Simulation summary

DFT-r2SCAN gives CoSnPb [Ima2] (remark: doubtful: the cell and its end members may not have kept one structure) an E_mix (ref. CoSn₂ and CoPb₂, both I4/mcm) of 27.22 meV per atom.